Calculated properties

At the r²SCAN+U+rVV10 with the gap of HSE06, with independent particles level, V3Si2O8 (space group Cmce) shows an imaginary refractive index k of the film at 365 nm of 0.05 and a film refractive index at 365 nm of 1.77.

According to r²SCAN with the gap of HSE06, with independent particles, LuCoH3 (space group Cmcm) has an imaginary refractive index k of the film at 365 nm of 2.05 and a film refractive index at 365 nm of 2.45.

According to r²SCAN+U with the gap of HSE06, with independent particles, V4O7 (space group P-1) has an imaginary refractive index k of the film at 365 nm of 0.72 and a film refractive index at 365 nm of 1.91.

According to r²SCAN with the gap of HSE06, with independent particles, In2Ta3Cl9 (space group C2/m, No. 12) has an imaginary refractive index k of the film at 365 nm of 0.84 and a film refractive index at 365 nm of 2.70.

According to r²SCAN+rVV10, with independent particles, TaRu2 (space group Pnma, No. 62) has an imaginary refractive index k of the film at 365 nm of 3.58 and a film refractive index at 365 nm of 3.75.

At the r²SCAN+rVV10, with independent particles level, Ag2Mo3Te6 (space group P-31m) shows an imaginary refractive index k of the film at 365 nm of 2.16 and a film refractive index at 365 nm of 3.65.

According to r²SCAN+U, with independent particles, NiPd3O4 (space group Cmmm, No. 65) has an imaginary refractive index k of the film at 365 nm of 1.52 and a film refractive index at 365 nm of 2.57.